Calculations on HgIBr (P42mc) with r2SCAN+D3 yield a net magnetization of 0.0 μ_B/atom.
With r²SCAN, we obtain for orthorhombic PON (Pna21) a net magnetization of 0.0 μ_B/atom.
Calculations on tetragonal ordered Zr0.5Ti0.5FeSb (P-4m2) with r2SCAN+rVV10 (remark: the magnetic order is undecided) yield a net magnetization of 0.0 μ_B/atom.
With r2SCAN+rVV10, we obtain for orthorhombic HgCsOBr (Cmcm) a net magnetization of 0.0 μ_B/atom.
With r2SCAN+rVV10, we obtain for orthorhombic Si2CN4 (Aea2) a net magnetization of 0.0 μ_B/atom.
With r²SCAN, we obtain for ScAl2CON (R-3m) a net magnetization of 0.0 μ_B/atom.
With r2SCAN+U, we obtain for Li11V2O4F9 (R-3m) (remark: the magnetic order is undecided) a net magnetization of 0.0 μ_B/atom.
With r2SCAN+U+rVV10, we obtain for monoclinic CrKCl3 (P21/c) a net magnetization of 0.0 μ_B/atom.
With WC, we obtain for double perovskite La2CrFeO6 (R-3) (-3% uniaxial strain along [0001]) (remark: not the ground state) a net magnetization of 0.8 μ_B/atom.
With r²SCAN, we obtain for tetragonal Li3Te2 (P4/nmm) a net magnetization of 0.0 μ_B/atom.
With HSE, we obtain for RbIn(SeO3)2 (P-3m1) a net magnetization of 0.0 μ_B/atom.
With r²SCAN, we obtain for tetragonal BiMg (P4/nmm) a net magnetization of 0.0 μ_B/atom.
Calculations on tetragonal Be6SiC4 (P-42m) with r²SCAN yield a net magnetization of 0.0 μ_B/atom.
With r²SCAN, we obtain for triclinic HgRbI3 (P-1) a net magnetization of 0.0 μ_B/atom.
With r2SCAN+rVV10, we obtain for monoclinic SrRaCs2I6 (P21/c) a net magnetization of 0.0 μ_B/atom.
With r2SCAN+rVV10, we obtain for rhombohedral ErRbO2 (R-3m) (remark: 4f moments left out) a net magnetization of 0.0 μ_B/atom.
With r2SCAN+rVV10, we obtain for orthorhombic BeKF3 (Pbcm) a net magnetization of 0.0 μ_B/atom.
Calculations on tetragonal Al2Mg (I4/mmm) with GGA-PBEsol yield a net magnetization of 0.0 μ_B/atom.
With r²SCAN, we obtain for cubic IrFe2Si (P-43m) a net magnetization of 1.3 μ_B/atom.
With r²SCAN, we obtain for orthorhombic HgKCl (Cmcm) a net magnetization of 0.0 μ_B/atom.
Calculations on TaMoSe (P4/nmm) with optB86b-vdW yield a net magnetization of 0.0 μ_B/atom.
Calculations on hexagonal In2BP3O12 (P63/m) with r²SCAN yield a net magnetization of 0.0 μ_B/atom.
Calculations on tetragonal Ga5Si9As6 (P-4m2) with r²SCAN yield a net magnetization of 0.0 μ_B/atom.
With r2SCAN+U, we obtain for WF3 (R32) a net magnetization of 0.0 μ_B/atom.
With HSE, we obtain for KHB2O4 (P1) a net magnetization of 0.0 μ_B/atom.
With GGA-PBEsol, we obtain for a cubic GaMn(001) slab (P213) (4.7 Å film) a net magnetization of 1.2 μ_B/atom.
Calculations on RbKSe3 (Cmc21) with r²SCAN yield a net magnetization of 0.0 μ_B/atom.
Calculations on monoclinic MoTiF6 (P21/c) with r2SCAN+U (remark: the magnetic order is undecided) yield a net magnetization of 0.5 μ_B/atom.
With r2SCAN+rVV10, we obtain for monoclinic KGe5As5P2 (C2/m) a net magnetization of 0.0 μ_B/atom.
With HSE, we obtain for tetragonal HfKO2F (P4/mmm) a net magnetization of 0.0 μ_B/atom.
Calculations on Cs2PbO3 (Cmcm) with HSE yield a net magnetization of 0.0 μ_B/atom.
With optB86b-vdW, we obtain for Si3P2S7 (C2) a net magnetization of 0.0 μ_B/atom.